Compound & Space group & Theory & Remark & Result \\
\hline
trigonal yttrium zirconium nitride Y$_{3}$Zr$_{2}$N$_{4}$ & P$\bar{3}$m1 & DFT-r2SCAN & - & site magnetic moment (max.) 0.12 μB; μ$_{0M}$ 0.00 T; magnitude of the spin polarisation of the Fermi-level density of states 0.00 % \\
orthorhombic bismuth iridium oxide Bi$_{2}$IrO$_{5}$ & Pbam & r²SCAN+rVV10 & - & site magnetic moment (max.) 0.32 μB; μ$_{0M}$ 0.00 T; magnitude of the spin polarisation of the Fermi-level density of states 0.00 %; energy by which FM order is favored over the best competing order -11 meV per magnetic atom \\
trigonal lanthanum cerium yttrium oxide LaCe$_{2}$YO$_{6}$ & P3m1 & DFT-r2SCAN & the magnetic order is undecided & site magnetic moment (max.) 0.90 μB; μ$_{0M}$ 0.00 T \\
trigonal Ca$_{4}$Cr$_{6}$LiO$_{26}$Sr$_{6}$ & P$\bar{3}$ & DFT-r2SCAN & the magnetic order is undecided & site magnetic moment (max.) 0.64 μB; μ$_{0M}$ 0.09 T; magnitude of the spin polarisation of the Fermi-level density of states 100 %; energy by which FM order is favored over the best competing order 1 meV per magnetic atom \\